{"formula": "HfMoTc₂", "sg": "No. 225", "case": "partner: MgO(001), face: (1 0 0)", "xc": "DFT (r2SCAN)", "r²SCAN work of adhesion W_ad with MgO(001) [J m⁻²]": 2.11}